First-principles data

Er2Ge2O7 (P41212); r²SCAN with HSE06 band edges; p type limit above valence band 1.36 eV; n type limit below conduction band 0.85 eV
MgGa2SiN4 (I-42m); r²SCAN with HSE06 band edges; p type limit above valence band 1.71 eV; n type limit below conduction band 0.39 eV
MgZn3O4 (Cm); r²SCAN with HSE06 band edges; p type limit above valence band 0.24 eV; n type limit below conduction band -1.55 eV
Ba6Te3SeS2 (C2/m); r²SCAN+rVV10 with HSE06 band edges; p type limit above valence band -0.29 eV; n type limit below conduction band -1.37 eV
DyPS4 (I41/acd); r²SCAN with HSE06 band edges (remark: only lower bounds); p type limit above valence band 0.18 eV
ZnSb2O6 (P42/mnm); r²SCAN with HSE06 band edges; p type limit above valence band 1.58 eV; n type limit below conduction band -1.44 eV
CdBe2Se3 (Fdd2); r²SCAN with HSE06 band edges; p type limit above valence band -0.41 eV; n type limit below conduction band 0.92 eV
DyPdBi (F-43m); r²SCAN with HSE06 band edges; p type limit above valence band -1.57 eV; n type limit below conduction band -0.71 eV
HfZrO4 (Cmmm); r²SCAN with HSE06 band edges (remark: only lower bounds); p type limit above valence band 0.99 eV; n type limit below conduction band -0.05 eV
Rb2WO4 (C2/m); r²SCAN with HSE06 band edges; p type limit above valence band 1.49 eV